Simulation summary

| Crystal | Space group | Method | Bulk elastic modulus [GPa] |
|---|---|---|---|
| YSc₂SnC | P4/mmm | DFT (r2SCAN) | 99 |
| MoOF₂ | Immm | r2SCAN+U+rVV10 | 80 |